First-principles data

Crystal & Symmetry & Method & Result \\
\hline
intermetallic YMg2Au3 & P-3m1 & r²SCAN & shear modulus 29 GPa; Young's modulus 77 GPa \\
intermetallic HoNiIn & P-62m & r²SCAN & shear modulus 31.1 GPa; Young's modulus 84.2 GPa; Poisson ratio 0.35; density 9.56 g/cm³; hydrostatic bulk modulus 96.1 GPa; universal anisotropy index 1.8 \\
intermetallic Pd3Zn4 & Immm & r²SCAN & shear modulus 48 GPa; Young's modulus 131 GPa \\
intermetallic Sc5AuZn4 & P4/mmm & r²SCAN & shear modulus 50.7 GPa; Young's modulus 128 GPa; Poisson ratio 0.26; density 6.09 g/cm³; hydrostatic bulk modulus 87.7 GPa; universal anisotropy index 0.94 \\
NaPdIn2 & Fm-3m & r²SCAN & shear modulus 21 GPa; Young's modulus 57 GPa \\
scandium tantalum nitride (ScTaN2) & R3m & r²SCAN & shear modulus 196 GPa; Young's modulus 478 GPa; Poisson ratio 0.22; density 9.68 g/cm³; hydrostatic bulk modulus 283 GPa; universal anisotropy index 0.15 \\
F6GeMn & P21/c & r2SCAN+U & shear modulus 25.6 GPa; Young's modulus 57.3 GPa; Poisson ratio 0.12; density 3.81 g/cm³; hydrostatic bulk modulus 23.9 GPa; universal anisotropy index 3.4 \\
ScHfZrAl & Pmmm & r²SCAN & shear modulus 53.1 GPa; Young's modulus 134 GPa; Poisson ratio 0.26; density 6.86 g/cm³; hydrostatic bulk modulus 92.2 GPa; universal anisotropy index 0.32 \\
molybdenum nitride (Mo36N19) & C2/m & r²SCAN & shear modulus 112 GPa; Young's modulus 300 GPa \\
Nd3SbO7 & Cmcm & r²SCAN & shear modulus 79.2 GPa; Young's modulus 200 GPa; Poisson ratio 0.26; density 7.00 g/cm³; hydrostatic bulk modulus 137 GPa; universal anisotropy index 0.28 \\
titanium tungsten carbide (Ti2W2C3) & C2/m & r²SCAN & shear modulus 166 GPa; Young's modulus 411 GPa; Poisson ratio 0.24; density 10.5 g/cm³; hydrostatic bulk modulus 256 GPa; universal anisotropy index 0.26 \\
thorium chromium germanide (ThCr2Ge2) & I4/mmm & r²SCAN & shear modulus 62.2 GPa; Young's modulus 156 GPa; Poisson ratio 0.26; density 8.42 g/cm³; hydrostatic bulk modulus 108 GPa; universal anisotropy index 0.04 \\
SSb3Te2 & P-3m1 & r2SCAN+rVV10 & shear modulus 19.6 GPa; Young's modulus 48.7 GPa; Poisson ratio 0.24; density 5.96 g/cm³; hydrostatic bulk modulus 25.9 GPa; universal anisotropy index 2.6 \\
GeMnO6Si & Pmn21 & r2SCAN+U & shear modulus 164 GPa; Young's modulus 410 GPa \\
TiGe & Pnma & r²SCAN & shear modulus 78 GPa; Young's modulus 198 GPa \\
hafnium cobalt silicide (HfCoSi3) & Cmmm & r²SCAN & shear modulus 100 GPa; Young's modulus 251 GPa; Poisson ratio 0.25; density 7.32 g/cm³; hydrostatic bulk modulus 166 GPa; universal anisotropy index 0.14 \\
ruthenium boride (Ru3B4) & R-3m & r²SCAN & shear modulus 201 GPa; Young's modulus 499 GPa \\
manganese antimonide (Mn5Sb4) & I4/m & r²SCAN & shear modulus 20.2 GPa; Young's modulus 52.0 GPa; Poisson ratio 0.29; density 6.25 g/cm³; hydrostatic bulk modulus 40.4 GPa; universal anisotropy index 1.6 \\
Sc2Rh2In & Immm & r²SCAN & shear modulus 33.6 GPa; Young's modulus 92.4 GPa; Poisson ratio 0.38; density 7.32 g/cm³; hydrostatic bulk modulus 122 GPa; universal anisotropy index 1.2 \\
MnNiO6Te & P42nm & r2SCAN+U & shear modulus 106 GPa; Young's modulus 272 GPa; Poisson ratio 0.28; density 6.05 g/cm³; hydrostatic bulk modulus 205 GPa; universal anisotropy index 1.4 \\
intermetallic Nb5Rh4Ir & P4/mmm & r²SCAN & shear modulus 86.7 GPa; Young's modulus 233 GPa; Poisson ratio 0.34; density 11.3 g/cm³; hydrostatic bulk modulus 244 GPa; universal anisotropy index 1.5 \\
HoRh3B & Pm-3m & r²SCAN & shear modulus 95.7 GPa; Young's modulus 247 GPa; Poisson ratio 0.29; density 11.2 g/cm³; hydrostatic bulk modulus 199 GPa; universal anisotropy index 0.35 \\
sodium chromium oxide (NaCr3O8) & C2/m & r2SCAN+U & shear modulus 30.7 GPa; Young's modulus 74.9 GPa; Poisson ratio 0.22; density 3.24 g/cm³; hydrostatic bulk modulus 36.9 GPa; universal anisotropy index 1.5 \\
intermetallic TiNi5Al2 & I4/mmm & r²SCAN & shear modulus 85.2 GPa; Young's modulus 223 GPa; Poisson ratio 0.31; density 7.07 g/cm³; hydrostatic bulk modulus 192 GPa; universal anisotropy index 2.4 \\